{"compound": "GaBr2I", "space_group": "P-1", "system": "at 6 GPa", "method": "HSE06+D3", "calculated band gap [eV]": 3.25}
{"compound": "barium iridium silicide (BaIr2Si2)", "space_group": "P21/c", "method": "r²SCAN", "states at Fermi level with spin-orbit coupling [per eV per atom]": 0.30}
{"compound": "Rh-Ni-Cu-Al compound RhNiCu3Al5", "space_group": "P4mm", "system": "-2% biaxial strain in the (100) plane", "method": "SevenNet-0 (machine-learned potential)", "energy relative to the unstrained cell [meV/atom]": 2.699, "mean in-plane stress, positive in tension [GPa]": -1.698}
{"compound": "Ag-Cu compound Ag2Cu3", "space_group": "P42/m", "system": "Fe-for-Cu substitution (next to 6 Ag and 6 Cu), 1 in 18", "method": "LDA", "density of states within about 0.4 eV of the Fermi level [states/eV per atom]": 0.367, "spin polarisation near the Fermi level [%]": -25.22, "net spin moment of the cell [μB]": 2.814, "largest spin moment on one atom [μB]": 2.861}
{"compound": "AgSe2O5", "space_group": "C2/c", "method": "HSE06", "sizes of the largest moments within atomic spheres (Ag) [μB]": 0.46}
{"compound": "Zr2InAs", "space_group": "R3m", "method": "PET-OMAD-S (machine-learned potential)", "volume [Å³ per atom]": 21.8}
{"compound": "SrTeO4", "space_group": "Pbcn", "method": "HSE06", "calculated least direct gap [eV]": 4.34, "calculated band gap with spin-orbit coupling [eV]": 4.33, "calculated least direct gap with spin-orbit coupling [eV]": 4.34}
{"compound": "C7H6Cl2OS", "space_group": "P212121", "method": "r2SCAN+rVV10", "electrons per atom (filled shells, S 3p)": 2.7, "band centre from the valence band top (filled shells, S 3p) [eV]": -4.93, "electrons per atom (filled shells, Cl 3p)": 5.1, "band centre from the valence band top (filled shells, Cl 3p) [eV]": -3.16}
{"compound": "film of Bi(0001) on SnO(001)", "method": "r2SCAN+rVV10", "remark": "this method failed a lab check: work of separation", "work of separation [J/m²]": 0.34}
{"compound": "CoMgP2O7", "space_group": "P-1", "method": "r2SCAN+U", "largest spin moment within a sphere [μB]": 2.59}
{"compound": "GaSnS2", "space_group": "I4/mcm", "method": "r²SCAN", "interband ε2 (3 eV)": 3.9, "interband ε2 (5 eV)": 11}
{"compound": "rubidium sodium neptunium oxide (Rb4NaNp3O12)", "space_group": "I4/mmm", "method": "r2SCAN+U", "mean Bader basin volume (Rb) [Å³]": 23.0, "mean Bader basin volume (Na) [Å³]": 8.9, "mean Bader basin volume (Np) [Å³]": 13.8, "mean Bader basin volume (O) [Å³]": 15.2}
{"compound": "Cs3TeF", "space_group": "Pm-3m", "method": "r2SCAN+rVV10", "nearest neighbours (Cs–F) [Å]": 2.89, "nearest neighbours (Cs–Te) [Å]": 4.08}
{"compound": "SnHgCu2Se2S2", "space_group": "C2", "method": "r²SCAN", "remark": "only rough, in a semimetal", "ratio of the second-greatest to the greatest of the three principal plasma energies": 0.84}
{"compound": "ST12 Ge(100) surface", "system": "outermost layer Ge, subsurface Ge, Ge and Ge, from the bulk band edges", "measured": "Ge (diamond structure, Fd-3m): surface electron affinity = 4 eV (298 K)", "method": "HSE06", "surface electron affinity [eV]": 3.96}
{"compound": "Pt-Al compound Pt5Al6", "space_group": "Immm", "method": "MS1", "remark": "doubtful: the average over energy may be far from the value at the Fermi level itself, and can even change the other way", "density of states within about 0.4 eV of the Fermi level [states/eV per atom]": 0.307}
{"compound": "titanite-type TaAlCaO5", "system": "Li-for-Ca substitution", "method": "r2SCAN with HSE06 band edges", "transition level above valence band (0/-1) [eV]": 1.26, "transition level below conduction band (0/-1) [eV]": 4.28}
{"compound": "Sc-Hf-Al compound Sc3HfAl8", "space_group": "P3m1", "method": "r²SCAN", "mean interband ε2 from 800 to 2500 nm": 39}
{"compound": "magnesium lanthanum platinum germanide (MgLaPtGe2)", "space_group": "I-4m2", "method": "HSE12s", "density of states within about 0.4 eV of the Fermi level [states/eV per atom]": 0.204}
{"compound": "BaGeP", "space_group": "P21/m", "method": "r2SCAN+rVV10", "elastic constant (C11) [GPa]": 62.5, "elastic constant (C12) [GPa]": 44.3, "elastic constant (C13) [GPa]": 6.7, "elastic constant (C22) [GPa]": 48.0, "elastic constant (C23) [GPa]": 15.5, "elastic constant (C33) [GPa]": 94.0}
{"compound": "Ru-Sn compound RuSn", "space_group": "Pm-3m", "method": "r²SCAN", "elastic constant (C11) [GPa]": 336, "elastic constant (C12) [GPa]": 120, "elastic constant (C44) [GPa]": 51.5}
{"compound": "cesium titanium telluride (CsTi5Te8)", "space_group": "C2/m", "method": "r2SCAN+rVV10", "states at the Fermi level [per eV per atom]": 0.38}
{"compound": "calcium holmium uranium oxide (Ca2HoUO6)", "space_group": "R3", "method": "r2SCAN+U", "electron mass (in the ab plane) [m_e]": 7.1, "electron mass (along c) [m_e]": 5.8}
{"compound": "CuAs3O8", "space_group": "C2/m", "method": "LDA", "remark": "doubtful: it includes the strain energy of another functional's geometry", "formation energy [eV per atom]": -1.18}